Cs2K3CuAs2 [P63/mmc] | r2SCAN+rVV10 shifted to the HSE06 gap | computed onset above band gap 0.61 eV | onset of direct absorption at 10 per μm 1.75 eV | direct absorption at 589 nm 22 per μm | efficiency of an ideal solar cell 0.5 μm thick by direct absorption 17.8 %
CaO21P6Ta2 [#12], Ta antisite on the Ca site | r2SCAN with HSE06 band edges (remark: further charges may be stable) | zero phonon line (hole capture at charge +2) 3.32 eV | relaxation energy (hole capture at charge +2) 0.94 eV | mean phonon energy (hole capture at charge +2) 114 meV | lower bound on the Huang Rhys factor (hole capture at charge +2) 8.2 | classical barrier to nonradiative capture (hole capture at charge +2) 1.51 eV | emission peak if radiative (hole capture at charge +2) 2.38 eV